| Formula | Space group | System | Method | Remark | Mean electron effective mass [m_e] |
|---|---|---|---|---|---|
| LiNpSnCl$_{6}$ | P-31c | - | r²SCAN+rVV10 | - | 41.00 |
| CsRb$_{2}$BP$_{2}$ | C2/c | - | r²SCAN+rVV10 | - | 0.56 |
| Na$_{4}$ZnO$_{3}$ | Cc | - | r²SCAN | - | 0.39 |
| In$_{4}$Al$_{3}$As$_{2}$P$_{5}$ | R3m | - | HSE | doubtful | 0.12 |
| Ba$_{4}$O$_{3}$ | P-43m | - | r²SCAN | - | 0.30 |
| Rb$_{2}$ZnMnCl$_{6}$ | Fm-3m | - | r²SCAN+U+rVV10 | - | 0.35 |
| C$_{6}$H$_{10}$N$_{18}$O$_{4}$ | P2$_{1}$/c | - | r²SCAN+rVV10 | - | 18.00 |
| Tl$_{2}$PtU$_{3}$O$_{12}$ | R-3m | - | r²SCAN | - | 19.00 |
| CsAg2SbSe4 | I222 | - | r²SCAN+rVV10 | - | 0.72 |
| Ba$_{2}$OS | Pmn2$_{1}$ | - | r²SCAN+rVV10 | - | 0.49 |
| Ba$_{2}$Sc$_{2}$O$_{5}$ | P4/mmm | at 6 GPa | MS2 | - | 0.70 |
| Hf$_{3}$S$_{5}$Te | P31m | - | mTASK | - | 0.60 |
| Ge5S2SeTe2 | C2/m | - | r²SCAN | doubtful: the gap is so narrow that the bands may be inverted | 0.08 |
| Cs2Bi2SnS6 | C2/m | - | r²SCAN+rVV10 | - | 0.81 |
| CH$_{3}$BCl$_{5}$NSi | P2$_{1}$/m | - | HSE06+D3(BJ) | doubtful | 2.75 |
| RbTlGeO$_{3}$ | P-1 | - | r²SCAN | - | 0.74 |
| Cd$_{2}$ZnTeO$_{6}$ | R3 | - | r²SCAN | - | 0.23 |
| KCN | R3m | - | HSE | doubtful | 0.83 |
| BiCu$_{2}$O$_{4}$ | I4$_{1}$/a | - | r²SCAN | - | 1.40 |
| C34H30N4O2 | P-1 | - | r²SCAN+rVV10 | - | 9.50 |
| Cs$_{3}$AgMg$_{2}$Br$_{8}$ | P-3m1 | - | r²SCAN+rVV10 | - | 0.42 |
| MgCdGe$_{2}$O$_{4}$ | Pmm2 | - | r²SCAN+rVV10 | doubtful | 1.21 |
| Fr$_{3}$LaF$_{6}$ | C2/m | - | r²SCAN | - | 0.44 |
| LaO(OH) | P2$_{1}$/m | - | r²SCAN | - | 0.59 |
| Ga$_{2}$B$_{2}$As$_{2}$PSb | P2 | - | HSE | - | 0.23 |
| Cu$_{2}$MnSnSe$_{2}$S$_{2}$ | C2 | - | r²SCAN | - | 0.18 |
| PbAl$_{2}$ZrO$_{6}$ | P-3m1 | - | r²SCAN+rVV10 | - | 1.55 |
| Ca$_{3}$Sn$_{2}$PbTe$_{6}$ | C2/m | - | LDA | - | 0.09 |
| CsCaTmCl$_{6}$ | P312 | - | r²SCAN+rVV10 | - | 3.80 |
| theta-Al$_{2}$O$_{3}$ | - | shear strain of +3.38% between the [100] and [010] directions | mBEEF | doubtful: the differences between the cells may be largely numerical noise or rounding | 0.40 |
| Ba$_{2}$LaFeO$_{6}$ | Fm-3m | - | r²SCAN | not the ground state | 1.14 |
| Be$_{2}$ZnHgS$_{4}$ | P-42m | - | r²SCAN | - | 0.22 |